Calculated properties

cubic KSrHgBi [F-43m] | r2SCAN+rVV10 shifted to the HSE06 gap | refractive index at long wavelengths: 4.17 | electronic permittivity: 17.4 | refractive index at 589 nm: 3.52 | onset of direct absorption at 1 per μm: 1.18 eV | calculated onset above band gap: 0.11 eV | onset of direct absorption at 10 per μm: 1.31 eV
monoclinic RbMg2In2Cl7 [C2/m] | r2SCAN+rVV10 shifted to the HSE06 gap | refractive index at long wavelengths: 1.88 | electronic permittivity: 3.53 | refractive index at 589 nm: 1.93 | birefringence at long wavelengths: 0.016 | birefringence at 589 nm: 0.018 | Abbe number: 22
CaBi2Se4 [R-3m] | r2SCAN shifted to the HSE06 gap + spin-orbit coupling | refractive index at long wavelengths: 3.60 | electronic permittivity: 13.0 | refractive index at 589 nm: 3.98 | birefringence at long wavelengths: 0.357 | birefringence at 589 nm: 0.040 | onset of direct absorption at 1 per μm: 0.75 eV
C3H8INO2 [P21/c] | r2SCAN+rVV10 shifted to the HSE06 gap | refractive index at long wavelengths: 1.65 | electronic permittivity: 2.73 | refractive index at 589 nm: 1.68 | birefringence at long wavelengths: 0.027 | birefringence at 589 nm: 0.027 | Abbe number: 38
monoclinic C5H8N4OS [P21/c] | r2SCAN+rVV10 shifted to the HSE06 gap | refractive index at long wavelengths: 1.76 | electronic permittivity: 3.10 | refractive index at 589 nm: 1.80 | birefringence at long wavelengths: 0.233 | birefringence at 589 nm: 0.255 | Abbe number: 27
monoclinic SrHfGeO5 [C2/c] | r2SCAN shifted to the HSE06 gap | refractive index at long wavelengths: 1.82 | electronic permittivity: 3.32 | refractive index at 589 nm: 1.85 | birefringence at long wavelengths: 0.059 | birefringence at 589 nm: 0.064 | Abbe number: 49
CsBaPS4 [Pnma] | r2SCAN+rVV10 shifted to the HSE06 gap | refractive index at long wavelengths: 2.07 | electronic permittivity: 4.29 | refractive index at 589 nm: 2.14 | birefringence at long wavelengths: 0.023 | birefringence at 589 nm: 0.031 | Abbe number: 23
tetragonal NaLiCu2Cl4 [I-42m] | r2SCAN shifted to the HSE06 gap | refractive index at long wavelengths: 1.73 | electronic permittivity: 3.00 | refractive index at 589 nm: 1.77 | birefringence at long wavelengths: 0.047 | birefringence at 589 nm: 0.056 | Abbe number: 29